Calculated properties

Q: What does r2SCAN+rVV10 give for a substitutionally disordered alloy of GexHg1−xTe (x = 0.633) [R3m, no. 160]?
A: The mean nearest neighbour distances (Ge–Te) is 3.00 Å and the mean nearest neighbour distances (Hg–Te) is 3.07 Å.

Q: What does r2SCAN+U+rVV10 give for KMnPuCl6 [P-31c]?
A: The energy of formation is -2.10 eV/atom.

Q: What does r²SCAN give for a (-122) slab of Ag2 Bi1 F8 Sr1 [P-1, no. 2] (Ag2 Bi1 F8 Sr1 termination above Ag2 Bi1 F8 Sr1)?
A: The outer atoms move out from slab middle (Bi) is -0.06 Å and the outer atoms move out from slab middle (Sr) is -0.11 Å.

Q: What does r²SCAN give for B2 In2 Mg1 O6 [P-1, no. 2]?
A: The mean on site force constant (Mg) is 131 N/m, the mean on site force constant (In) is 212 N/m, the mean on site force constant (B) is 596 N/m and the mean on site force constant (O) is 308 N/m.

Task: estimate the LDA result for Al6 Ir1 Pt1 Rh4 [P4/mmm, no. 123].
Answer: density of states within about 0.4 eV of the Fermi level 0.313 states/eV per atom

Task: estimate the HSE result for Cu1 Sn1 Tm1 [P63/mmc, no. 194].
Answer: undoped conductivity over relaxation time (a, 300 K) 330 ×10¹⁸ per Ω m s, undoped conductivity over relaxation time (a, 600 K) 330 ×10¹⁸ per Ω m s, undoped conductivity over relaxation time (a, 900 K) 330 ×10¹⁸ per Ω m s, undoped conductivity over relaxation time (c, 300 K) 140 ×10¹⁸ per Ω m s, undoped conductivity over relaxation time (c, 600 K) 150 ×10¹⁸ per Ω m s and undoped conductivity over relaxation time (c, 900 K) 150 ×10¹⁸ per Ω m s

Q: What does HSE give for Ag1 Ba1 Bi1 Ca1 [F-43m, no. 216]?
A: The calculated least direct gap is 0.61 eV, the calculated band gap with spin-orbit coupling is 0.11 eV and the calculated least direct gap with spin-orbit coupling is 0.48 eV.

Q: What does r2SCAN+rVV10 give for C11H16Cl2N2O2Zn [P-1, no. 2]?
A: The energy above hull is 166 meV/atom, the cohesive energy is 4.50 eV/atom and the density is 1.78 g/cm³.

Q: What does r²SCAN give for Mg1 N5 O2 P3 Sr1 [P21/c, no. 14]?
A: The isochoric specific heat at 298 K is 0.588 J/(g K).

Q: What does r2SCAN+rVV10 with HSE06 band edges give for a cadmium vacancy defect (Vac_{Cd}) in Cd1 Mg2 Te3 [Cc, no. 9]?
A: The transition level above valence band (-1/-2) is 1.36 eV and the transition level below conduction band (-1/-2) is 1.35 eV.

Task: estimate the rVV10 result for ordered ZrS1.5Te0.5 [P3m1, no. 156] ((0001) biaxial strain, ε = -0.5%).
Answer: lowest optical phonon at the zone centre (negative if imaginary) 26.41 cm⁻¹

Task: estimate the r2SCAN+rVV10 result for Ca1 K2 Se4 Zr1 [P2/m, no. 10] (at 600 kelvin).
Answer: median free path (heat carriers) 6.5 nm, median speed (heat carriers) 2.1 km/s and median lifetime (heat carriers) 3.1 ps

Q: What does r²SCAN give for Ni4 Ti1 Zn1 [F-43m, no. 216]?
A: The field gradient Vzz (Ti) is 0.00 ×10²¹ V/m², the field gradient Vzz (Ni) is -4.23 ×10²¹ V/m², the field gradient's asymmetry (Ni) is 0.00, the quadrupole coupling size (Ni) is 16.6 MHz, the highest NQR line (Ni) is 8.28 MHz and the field gradient Vzz (Zn) is 0.00 ×10²¹ V/m².

Q: What does r2SCAN+rVV10 give for the SrS (100) [Fm-3m]/ZrO2 (111) [Fm-3m] interface?
A: The work of separation is 0.636 J/m², the shortest distance across is 2.51 Å and the interface dipole is -0.994 eV.

Q: What does r2SCAN+U and HSE06 give for O9 Sr3 V2 Zr1 [C2, no. 5]?
A: The static permittivity is 55.6.

Q: What does r2SCAN and r2SCAN+rVV10 give for Ga2 Te3 [Cc, no. 9] (remark: signs depend on the cell's orientation)?
A: The Pockels coefficient (r33) is -14.1 pm/V, the Pockels coefficient (r21) is -5.73 pm/V, the Pockels coefficient (r62) is -5.39 pm/V, the Pockels coefficient (r23) is 4.57 pm/V, the Pockels coefficient (r42) is 3.80 pm/V and the Pockels coefficient (r11) is 3.78 pm/V.